Calculated properties

Q: What does r²SCAN give for Ba6CmO8 (Fm-3m)?
A: The total magnetic moment is 6 μB per formula unit and the spontaneous magnetization is 0.22 T.